Computed values

1. Rb3Pd2Br7 (I4/mmm): HSE06 calculated bandgap 1.14 eV
2. NiAl(110)/C49-type HfSi2(101) interface: r²SCAN+rVV10 (remark: this method failed its lab check) interface separation energy 2.71 J m⁻², adhesion energy W_ad (capped at twice the metal's surface energy) 2.71 J m⁻², contact angle θ 69 deg
3. Si2CN4 (Aea2), +0.75% shear strain between [001] and [100]: r²SCAN+D3(BJ)-ATM (remark: without LO-TO splitting) highest phonon wavenumber at q = 0 (without LO–TO splitting) 2340 cm^-1
4. C10H24ClGaN2O2 (#2): r²SCAN+rVV10 valence-band separation E_v1 − E_v2 0.04 eV
5. BaNiGe (#62): r2SCAN density 5.90 g/cc, energy above the convex hull of competing phases -40 meV atom⁻¹, cohesive energy E_c 4.07 eV/atom, total DOS at the Fermi energy 0.65 per eV per atom
6. CdHgZnSe3 (#44): PET-OMAD-S (machine-learned potential) G_VRH 18.23 GPa, VRH-averaged elastic modulus E 49.20 GPa, Poisson's ratio (Voigt–Reuss–Hill average) 0.349, polycrystalline P-wave velocity 3.484 km s⁻¹, transverse elastic wave velocity in the polycrystal 1.678 km s⁻¹, Debye temperature from elastic wave velocities 188.8 K
7. rock-salt KCl, hole carriers: r²SCAN+SOC highest power factor normalised by the relaxation time at 300 K 13 ×10¹⁰ W/(m K² s), highest power factor normalised by the relaxation time at 600 K 32 ×10¹⁰ W/(m K² s), highest power factor normalised by the relaxation time at 900 K 39 ×10¹⁰ W/(m K² s)
8. NaSrFeH6 (#216): r2SCAN net spin moment 0.00 μB per atom
9. Hf(S1−xOx)2 (x = 0.064) (#164), disordered solid solution: HSE06 calculated SOC-corrected band gap 2.00 eV, calculated minimum of E_c(k) − E_v(k) over the k-points evaluated 2.91 eV, calculated bandgap bowing coefficient b 2.74 eV
10. Rh3Bi2S2 (#12): r2SCAN perceptual lightness L* 77, a* (CIELAB colour) 0.00, CIELAB b* 3, chroma (C*_ab) 3
11. RbLi2F3 (Immm): SevenNet-l3i5 (machine-learned potential) (remark: without LO-TO splitting) highest phonon wavenumber at q = 0 (without LO–TO splitting) 431 cm^-1
12. Mn3PtO8 (#166), T = 300 K: r²SCAN+U+rVV10 frequency below which phonons contribute 50% of κ_L in 100 nm grains 133 cm^-1, frequency below which phonons contribute 90% of κ_L in 100 nm grains 311 cm^-1
13. BaIr2GeB (I4mm): r2SCAN Ge 4p orbital occupancy per atom 3.0, centroid of the occupied Ge 4p PDOS (E_F = 0) -3.63 eV, B 2p orbital occupancy per atom 2.6, centroid of the occupied B 2p PDOS (E_F = 0) -4.13 eV
14. cinnabar (HgS) (P3221), N on S's site: r²SCAN+rVV10 with HSE06 band edges no-phonon line energy for electron trapping by the defect in charge state 0 1.23 eV, Franck-Condon shift d_FC for capture of an electron by a center of charge 0 0.61 eV, mean phonon energy E_ph for capture of an electron by the 0 charge state 15 meV, Huang–Rhys factor S (lower bound, electron capture, q = 0) 41.7, classical energy barrier to non-radiative electron capture by the defect in charge state 0 0.15 eV, vertical emission energy for radiative electron capture by the 0 state 0.61 eV
15. La2Cu4AgSn3 (#115): r2SCAN real relative permittivity (n² − k²) at 633 nm 0.38, imaginary relative permittivity (2nk) at 633 nm 16
16. Sn2OF5 (#12), Ge incorporated on the Sn sublattice (site 1 of 3), x_Ge = 25%: TASK calculated largest energy gap near the Fermi level 3.805 eV, calculated electronic gap between occupied and empty levels 3.805 eV
17. Hg2CdS3 (#36): r²SCAN+SOC (remark: The undoped crystal's own electrons and holes change the coefficient by 10 μV/K or more up to 10¹⁸ per cm³ at 600 K and up to 10¹⁹ at 900 K, and the second set's often at heavier doping and lower temperature too. Those values, of which some even have their sign reversed, hang on the gap, and on giving electrons and holes the same relaxation time. r2SCAN usually makes a gap too narrow. HSE06 gives these bands a gap of 1.02 eV) Seebeck coefficient at zero doping and 300 K with 1/τ(E) ∝ DOS(E) -671 uV/K, Seebeck coefficient at zero doping and 600 K with 1/τ(E) ∝ DOS(E) -310 uV/K, Seebeck coefficient at zero doping and 900 K with 1/τ(E) ∝ DOS(E) -196 uV/K
18. AlAs(001) covered by Tl: r²SCAN with HSE06 band edges (remark: this method failed a lab check: a barrier's change between two contacts on one III–V crystal; this method failed a lab check: a barrier's change between two nitrides or other such compounds on Si or Ge) electron barrier height 1.18 eV, hole barrier height 0.813 eV
19. AgInGeTe4 (I-4), Ge on In's site: r²SCAN+rVV10 with HSE06 band edges (+1/0) donor level above the valence band 0.76 eV, (+1/0) donor level below the conduction band 0.58 eV, (0/-1) acceptor level above the valence band 0.84 eV, (0/-1) acceptor level below the conduction band 0.51 eV
20. Mg3ZrRh2 (#38): r2SCAN main component V_zz of the EFG tensor at Zr 2.80 ×10²¹ V/m², η of the EFG at Zr 0.75, size of the Zr NMR quadrupolar coupling C_Q 11.9 MHz, highest-frequency Zr NQR line 3.28 MHz
21. Na3TaSe3S (R3m): r²SCAN+rVV10 energy above the convex hull 103 meV atom⁻¹, cohesive energy E_c 3.97 eV/atom, density 2.51 g/cc, SOC-corrected formation energy -1.103 eV/atom
22. Sr2MgIn7 (P-4m2): r2SCAN perceptual lightness L* 82, a* (CIELAB colour) 3, CIELAB b* -3, chroma (C*_ab) 4
23. amorphous Ni76Si13Cu11: r2SCAN (remark: a learned potential made the glass) density 8.480 g/cc, mean coordination number ⟨r⟩ 12.471, average bond length 2.480 angstrom, formation energy per atom (E_form) -0.089 eV/atom
24. Y7Ag3 (P63mc), (21-30) surface: r2SCAN workfunction 3.23 eV
25. CoGa2 (#70): r2SCAN ratio of absorption cross-section to particle volume for a small sphere suspended in water at wavelengths of 400 to 700 nm 11 μm²/μm³, ratio of absorption cross-section to particle volume for a small sphere suspended in water at wavelengths of 700 to 1350 nm 8.0 μm²/μm³
26. a-Si0.71P0.29Ox: r²SCAN+rVV10 (remark: a learned potential made the glass) density 2.339 g/cc, Young's modulus (Y) 63.827 GPa, mean coordination of the cations 4.042, average bond length 1.601 angstrom, formation energy per atom (E_form) -2.726 eV/atom
27. Pd3AgAu2 (Cmmm): r2SCAN perceptual lightness L* 80, a* (CIELAB colour) 1, CIELAB b* 5, chroma (C*_ab) 5
28. CaGe3 (#166): r2SCAN Ge–Ge nearest-neighbor distance 2.61 angstrom, shortest Ca–Ge distance 3.14 angstrom
29. BaScSiF (#129): PET-MAD-S 1.6 (machine-learned potential) bulk elastic modulus 46 GPa
30. Mg2Pd2Zn3 (#12): r2SCAN partial DOS of Pd 4d states at E_F per eV and Pd atom 0.11, partial DOS of Zn 3d states at E_F per eV and Zn atom 0.005
31. Cs2CrRhS4 (#15): HSE06 calculated bandgap 0.97 eV
32. NaHF2 (#58): r²SCAN shifted to the HSE06 gap static index of refraction (electronic only) 1.31, high-frequency dielectric constant ε_∞ 1.71, n at 589 nm 1.31, optical anisotropy Δn in the long-wavelength limit 0.050, Δn at 589 nm 0.050, Abbe no. 120; vs experiment: NaHF2 (R-3m): refractive index 1.26 (at 589 nm, middle principal value)